Ba₂MnTeO₆ (Fm3̄m); r2SCAN+U; cell volume V (Z = 4) 558.0 Å³